Computed values

r2SCAN run on BaSnO2 in C2/c, #15 finished: total magnetic moment = 0.00 μB/formula unit
r2SCAN run on FePSe in P21212 finished: net magnetic moment = 0.00 μB per formula unit
r²SCAN+U+rVV10 run on Ca3VI8 in R-3m finished: total magnetic moment = 0.00 μB per formula unit
r2SCAN run on MgTiNi2 in Fm-3m finished: net moment per formula unit = 0.00 μB
r2SCAN run on Na2CaSb4O12 in R-3, #148 finished: total spin moment = 0.00 μB/formula unit
rev-vdW-DF2 run on Cr2PCl in R3m (remark: another spin order may be lower) finished: magnetic moment = 8.00 μB per formula unit
r2SCAN run on MgCd3Te4 in P-43m, #215 finished: total magnetic moment per formula unit = 0.00 μB
rVV10+SOC run on SO4 in C2/c (remark: another spin order may be lower) finished: total magnetic moment = 2.0 μB per formula unit
PBEsol run on Ba4Al5 in P63/mmc, #194 finished: magnetic moment = 0.00 μB/formula unit
vdW-DF3-opt2 run on Hg2AuNbF6 in P-31m, #162 finished: total magnetic moment = 0.00 μB/formula unit
r²SCAN+rVV10 run on NaAlBr4 in P212121 finished: net magnetic moment = 0.00 μB per formula unit
r2SCAN run on MgCo4P2 in P42/mnm, #136 finished: total spin moment = 0.00 μB/formula unit
PBEsol+SOC run on Ca2Cu2Cr2TeS5 in Pm, #6 (remark: another spin order may be lower) finished: total magnetic moment = 6.00 μB per formula unit
r²SCAN+rVV10 run on Ga4Bi3As in P-43m finished: total magnetization = 0.00 μB per formula unit
r²SCAN+rVV10 run on Cu5Te4 in R-3m, #166 finished: magnetic moment per formula unit = 0.00 μB
BEEF-vdW run on Y2TiNbGe2 in P-4m2, #115 finished: total magnetic moment = 0.00 μB/formula unit
PW91 run on B2 CoFe finished: total spin moment = 4.48 μB per formula unit
r2SCAN run on In2Nb3Mo3O12 in Pmm2, #25 finished: total magnetic moment per formula unit = 0.00 μ_B
r²SCAN+rVV10 run on K2Ca5S2 in P-3m1, #164 finished: total magnetic moment per formula unit = 0.70 μB
r²SCAN+rVV10 run on BaSn2S5 in P1, #1 finished: total magnetic moment per formula unit = 0.00 μB
r²SCAN+U run on AgMnF3 in Pm-3m finished: total spin moment per formula unit = 0.00 μB
PBE+U run on Rb3Mg2FeF9 in P63/mmc, #194 (remark: another spin order may be lower) finished: net magnetic moment = 4.00 μB/formula unit
r2SCAN run on Zr3B4N in P-6m2, #187 finished: total magnetization = 0.00 μB per formula unit
PBEsol run on Sr3RuO6 in R-3, #148 finished: net magnetic moment = 2.00 μB/formula unit
r2SCAN run on V13In2 in P4/mmm, #123 finished: total spin moment = 0.00 μB/formula unit
r2SCAN run on Pt2Au2IrO5 in C2/m, #12 finished: net magnetic moment = 0.06 μB per formula unit
HSE06 run on Ni3AgCu4 in Pmm2 (remark: another spin order may be lower) finished: total spin moment = 2.88 μB/formula unit
LDA run on MnP2 in P6/mmm, #191 (remark: not the ground state; doubtful: it relaxed to a cell whose proportions differ from the given one's by over 8%) finished: net magnetic moment = 0.00 μB/formula unit
PBEsol+SOC run on InMnSn in P4/nmm, #129 (remark: other calculations of this phase find no net moment) finished: net moment = 3.26 μB/formula unit
r²SCAN+rVV10 run on Rb2CuHCl6 in I4/mmm finished: magnetic moment per formula unit = 0.00 μB
TASK run on Cr2O3 in R-3c (remark: not the ground state) finished: net magnetic moment = 6.0 μB per formula unit
r2SCAN run on Ag3V5O14 in P31m, #157 finished: total magnetic moment per formula unit = 0.00 μ_B